Calculated properties

When InSc2H2 [#139] is calculated with r2SCAN, the volume is 14 Å³ per atom.
We ran HSE06 on Hg2GeS4 [#82] and found that its calculated least direct gap is 2.01 eV.
When strontium tungstate [#125] is calculated with HSE06, the calculated band gap is 5.5 eV.
When InCoRh2 [#225] is calculated with r2SCAN, the magnetisation is 0.57 T, the size of the spin polarisation at Fermi level is 86 % and the lead of parallel spins over the best other order is 13.2 meV per magnetic atom.